Simulation summary

Within DFT (r2SCAN), the manganese cobalt germanide MnCoGe₄ (space group I4/m, #87) is found to have a Ge 4p orbital occupancy per atom of 2.7 and an occupied Ge 4p band center relative to the Fermi level of -4.29 eV.
TiFeNiGa intermetallic (space group F4̄3m, #216) was studied in DFT (r2SCAN), where its Ga 4s orbital occupancy per atom equals 1.2, its occupied Ga 4s band center relative to the Fermi level equals -7.63 eV, its Ga 4p orbital occupancy per atom equals 2.8 and its occupied Ga 4p band center relative to the Fermi level equals -3.51 eV.
Gd3CuSiS7 (space group P63) was studied in DFT (r2SCAN), where its S 3p orbital occupancy per atom equals 4.7 and its DOS-weighted average of E − E_VBM over occupied S 3p states equals -2.73 eV.
Within r²SCAN+rVV10, C4H8AgFN8 (space group P-1) is found to have a H 1s orbital occupancy per atom of 0.5, a DOS-weighted average of E − E_VBM over occupied H 1s states of -7.92 eV, a F 2p orbital occupancy per atom of 5.7 and a DOS-weighted average of E − E_VBM over occupied F 2p states of -2.76 eV.
Within DFT (r2SCAN), Y₂Al₂Ge₂C (space group I4/mmm, #139) is found to have an Y 4d orbital occupancy per atom of 2.1, an occupied Y 4d band center relative to the Fermi level of -3.00 eV, an Al 3p orbital occupancy per atom of 1.7, a Ge 4s orbital occupancy per atom of 1.3, an occupied Ge 4s band center relative to the Fermi level of -8.57 eV and a Ge 4p orbital occupancy per atom of 3.2.
Within DFT (r2SCAN), Na₂TlIn₆ intermetallic (space group R3̄m, #166) is found to have an In 5p orbital occupancy per atom of 2.0 and an occupied In 5p band center relative to the Fermi level of -2.78 eV.
Within DFT (r2SCAN), Ti5Co4Au (space group P4/mmm) is found to have a Ti 3d orbital occupancy per atom of 2.9, an occupied Ti 3d band center relative to the Fermi level of -2.16 eV, a Co 3d orbital occupancy per atom of 7.8, an occupied Co 3d band center relative to the Fermi level of -2.61 eV, an Au 5d orbital occupancy per atom of 9.6 and an occupied Au 5d band center relative to the Fermi level of -5.30 eV.
Within DFT (r2SCAN), the cesium cadmium fluoride Cs₄Cd₃F₁₀ (space group I4/mmm, #139) is found to have a Cs 5p orbital occupancy per atom of 5.9, a DOS-weighted average of E − E_VBM over occupied Cs 5p states of -5.28 eV, a Cd 4d orbital occupancy per atom of 9.9, a DOS-weighted average of E − E_VBM over occupied Cd 4d states of -5.18 eV, a F 2p orbital occupancy per atom of 5.8 and a DOS-weighted average of E − E_VBM over occupied F 2p states of -1.61 eV.